First-principles data

According to DFT-r2SCAN, Cr5GeRh6 [Immm] has a magnetization M of 0.00 μB per atom.
According to DFT-r2SCAN, CaLa2Pd4Sb3 [P-4m2] has a L* of 74, a color coordinate a* of 0.00, a colour coordinate b* of 4 and a CIELAB chroma C* of 4.